Calculations on monoclinic CrKCsO4 in P21/m, #11 with DFT (r2SCAN) yield an electron band mass of 12.00 m0.
Calculations on the Mn_{Mo} defect in triclinic MoNdO4Br in P-1, #2 (Wyckoff 2i, at 0.23 0.82 0.13 in direct coordinates) with r2SCAN with HSE06 band edges (remark: 4f levels left out) yield a charge-state transition level (−1/0) referenced to the VBM of 0.91 eV, a charge-state transition level (−1/0) under the CBM of 2.16 eV, a charge-state transition level (−2/−1) referenced to the VBM of 2.74 eV and a charge-state transition level (−2/−1) under the CBM of 0.33 eV.